According to r2SCAN+rVV10, amorphous Ge0.26As0.28Te0.18Se0.28 (remark: a learned potential made the glass) has a density of 4.84 g/cm³. At the r²SCAN level, LaAu9Bi2 in R-3m shows a 5d orbital population per La atom (occupied states) of 2.0, a normalized first moment of the occupied La 5d projected density of states about EF of -3.24 eV, a 4f orbital population per La atom (occupied states) of 0.2, a normalized first moment of the occupied La 4f projected density of states about EF of -2.65 eV, a 5d orbital population per Au atom (occupied states) of 9.7 and a normalized first moment of the occupied Au 5d projected density of states about EF of -4.47 eV. According to r2SCAN+U, ZnCrO3 in C2/c has a depth of the other spin channel's band edge below the valence band maximum of 1.24 eV and a width of the fully spin-polarized energy window above the CBM of 1.83 eV. At the r²SCAN level, NaSn2(PO4)3 in R-3 shows an incompressibility of 62 GPa. At the r²SCAN level, Y4GaAlO in Cmcm shows a (ρλ)_max (worst transport axis) of 82.6 ×10⁻¹⁶ Ω m². According to r2SCAN+SOC, YCrIn5 in P4/mmm has a magnetocrystalline anisotropy energy per unit volume of 0.87 MJ/m³, a magnetic anisotropy energy (MAE) of 0.91 meV per magnetic atom, an anisotropy field Ba of 9.1 T, a magnetic hardness parameter κ of 4.34, a BH_max limit of 12 kJ/m³ and a spin-only saturation magnetization μ₀M_s of 0.24 T. According to r²SCAN, LaRuZn4 in Cmmm has a volume-specific absorption cross-section σ_abs/V of a small sphere in H₂O (400–700 nm) of 13 μm²/μm³ and a volume-specific absorption cross-section σ_abs/V of a small sphere in H₂O (700–1350 nm) of 6.9 μm²/μm³. According to r2SCAN+rVV10, MoFeCoSi in F-43m has an average DOS within approximately ±0.2 eV of the Fermi level of 0.577 states/eV per atom, an average band velocity magnitude at EF of 3.300 10⁵ m/s, a spin polarization P close to the Fermi level of 83.52 % and a largest on-site spin moment of 1.382 μ_B. At the r2SCAN+rVV10 with HSE06 band edges level, a selenium-site vacancy in SrLaAuSe2S in Cmcm (at the chemical potential limit most favorable to the defect) (remark: further charges may be stable) shows a formation energy for EF in the middle of the band gap of 1.94 eV. According to r²SCAN, the Y2IrGe2(010) surface in C2/m (Y2IrGe2-terminated, with Y2IrGe2 beneath) has a mean tensile surface stress (τ11 + τ22)/2 of 0.9 N/m. According to r²SCAN, ScMoO4Cl in P4/nmm has an in-plane (ab) hole effective mass of 3.5 m_0 and a hole effective mass along the c axis of 1.9 m_0. At the r2SCAN+rVV10 shifted to the HSE06 gap level, C22H32CuF2N4O6 in P-1 shows a long-wavelength limit of the optical refractive index n∞ of 1.64, a high-frequency dielectric constant of 2.68, a refractive index at a wavelength of 589 nm of 1.66, a zero-frequency electronic birefringence Δn(0) of 0.179, a birefringence at a wavelength of 589 nm of 0.193 and an Abbe number of 47. According to r²SCAN, Sr3CuZn3 in C2/m has a 3d orbital population per Cu atom (occupied states) of 9.9, a normalized first moment of the occupied Cu 3d projected density of states about EF of -2.99 eV, a 3d orbital population per Zn atom (occupied states) of 10 and a normalized first moment of the occupied Zn 3d projected density of states about EF of -7.35 eV. At the r2SCAN+U level, ZnFeP2O7 in P-1 shows an E_hull of 20 meV/atom and a density of 3.85 g/cm³. According to r²SCAN, MnCo3 in I4/mmm has a 3d-projected local density of states at the Fermi level per eV per manganese atom of 0.31 and a 3d-projected local density of states at the Fermi level per eV per cobalt atom of 0.78. At the r²SCAN level, LuNb3(PO4)6 in R3 shows an electron effective mass for density of states calculations of 10 m_0, a conduction band effective density of states Nc at room temperature of 8.2e+20 per cm³, a gap to the next-higher conduction band of 0.00 eV, an effective mass of a hole (m*h) of 24 m_0, a density-of-states mass md* for holes of 19 m_0 and an effective valence band density of states (300 K) of 2.1e+21 per cm³. At the r2SCAN with HSE06 band edges level, a nitrogen-site vacancy in magnesium cyanamide in R-3m (at the chemical potential limit most favorable to the defect) (remark: further charges may be stable) shows a formation energy for EF in the middle of the band gap of 1.57 eV. According to r2SCAN and r2SCAN+rVV10, V3O6(AsO4) in P-4m2 has a refractive index for light polarized perpendicular to the c axis of 2.392 and a n (E ∥ c) of 1.821. According to r2SCAN+rVV10, PdS2(001) on WSe2(0001) has a work of separation of 0.364 J m-2, a minimum interfacial distance of 3.37 Å and an interface dipole (ID) of 0.0322 eV. According to r²SCAN, YRuZn in Imma has an average Bader volume per Y atom of 15.4 Å³, an average Bader volume per Ru atom of 22.1 Å³ and an average Bader volume per Zn atom of 16.1 Å³. At the r2SCAN+rVV10 level, KBaSbO4 in P4/nmm shows a density of 5.49 g/cm³, a ΔE vs. competing phases of 33 meV/atom and a cohesion energy of 4.67 eV/atom. According to HSE, a hydrogen interstitial in Cu2BeSiS4 in I-42m has a (-/+) level relative to the valence band maximum of 1.02 eV and a (-/+) level's depth below the conduction band minimum of 1.69 eV. According to r²SCAN, Sc3RhGa5 in Amm2 has a volume of 17.4 Å³ per atom. At the r²SCAN level, a dilute Ru impurity in Ti2GeSi3 in C2221 (remark: it replaces Ti) shows an enthalpy of solution at saturation of 0.73 eV and a misfit volume ΔV of -5.3 Å³ per solute atom.